With r2SCAN with HSE06 band edges, we obtain for N substituting for Se in CuMg2AlSe4 in I-42m, no. 121 (in the growth regime where the defect forms most readily) (remark: further charges may be stable) a defect formation enthalpy with the Fermi energy at midgap of 2.22 eV.